First-principles data

Formula, Space group, Theory, Result
Rb₂LiAl₃H₁₂, R3̄m, r2SCAN, hole mass (in the ab plane) 0.79 m_e; hole mass (along c) 1.4 m_e
CmP3O9, C2221, r2SCAN, hole mass (along b) 2.3 m_e; hole mass (along a) 13 m_e
C₅H₁₁NO₂, Pnma, r2SCAN+rVV10, hole mass (along a) 20 m_e; hole mass (along c) 22 m_e; hole mass (along b) 48 m_e
TbNi(SO₄)(OH)₃, Pnma, r2SCAN+U, hole mass (along b) 4.5 m_e; hole mass (along c) 30 m_e; hole mass (along a) 33 m_e
Na4AlV3O8, C2/m, r2SCAN+U, hole mass (at 4° from a) 2.3 m_e; hole mass (along b) 3.2 m_e; hole mass (at 4° from the normal to the ab plane) 22 m_e
CuHgPtO₄, Imma, r2SCAN, hole mass (along a) 2.4 m_e; hole mass (along c) 3.1 m_e; hole mass (along b) 3.9 m_e
Ba2BiInTe5, Cmc21, r2SCAN+rVV10, hole mass (along c) 0.42 m_e; hole mass (along a) 0.47 m_e; hole mass (along b) 22 m_e
K₃ScPu₂O₉, P3̄m1, r2SCAN, hole mass (in the ab plane) 3.7 m_e; hole mass (along c) 24 m_e
KNaBeF4, P21/m, r2SCAN, hole mass (along b) 3.0 m_e; hole mass (along a) 5.1 m_e
CePa₂O₇, R3̄m, r2SCAN, hole mass (in the ab plane) 3.1 m_e; hole mass (along c) 26 m_e
ErTmAg₂Te₄, Cmm2, r2SCAN+rVV10, hole mass (along c) 0.35 m_e; hole mass (along b) 0.47 m_e; hole mass (along a) 0.47 m_e
Bi₂MgTiO₆, P2₁/c, r2SCAN, hole mass (normal to the ab plane) 0.97 m_e; hole mass (along a) 2.0 m_e; hole mass (along b) 2.2 m_e
beta-K₂AgF₄, -, r2SCAN, hole mass (along b) 18 m_e; hole mass (at 24° from [101]) 19 m_e
Na₂AgNbS₄, I4̄2m, r2SCAN, hole mass (in the ab plane) 0.71 m_e; hole mass (along c) 2.8 m_e
CaSnTeO₆, P312, r2SCAN, hole mass (in the ab plane) 8.8 m_e; hole mass (along c) 3.1 m_e
CrNbF₆, I4/mmm, r2SCAN+U, hole mass (in the ab plane) 4.6 m_e
Sc₃NpS₆, P2₁/m, r2SCAN, hole mass (along b) 0.58 m_e; hole mass (at 18° from the normal to the ab plane) 7.8 m_e; hole mass (at 18° from a) 21 m_e
RbLiLa₂S₄, Cmcm, r2SCAN+rVV10, hole mass (along c) 0.85 m_e; hole mass (along a) 3.0 m_e; hole mass (along b) 5.2 m_e
Cs3RbCu2P2, Pm, r2SCAN+rVV10, hole mass (at 5° from [10−1]) 1.0 m_e; hole mass (along b) 1.1 m_e; hole mass (along [101]) 4.3 m_e
C₈H₁₂Ag₂FeN₄O₂S₂, P2₁/c, r2SCAN+rVV10, hole mass (along b) 11 m_e; hole mass (at 5° from the normal to the bc plane) 14 m_e; hole mass (at 5° from c) 24 m_e
ZnIn₂SnF₆, R3̄, r2SCAN, hole mass (in the ab plane) 3.1 m_e; hole mass (along c) 0.69 m_e
KBaNbS₄, Pnma, r2SCAN+rVV10, hole mass (along c) 0.77 m_e; hole mass (along b) 0.91 m_e; hole mass (along a) 4.8 m_e
Na₂CN₂, C2/m, r2SCAN, hole mass (along b) 2.8 m_e; hole mass (at 16° from the normal to the bc plane) 3.5 m_e; hole mass (at 16° from c) 4.7 m_e
Ag₂CdO₄, I4₁/amd, r2SCAN, hole mass (in the ab plane) 3.8 m_e; hole mass (along c) 1.7 m_e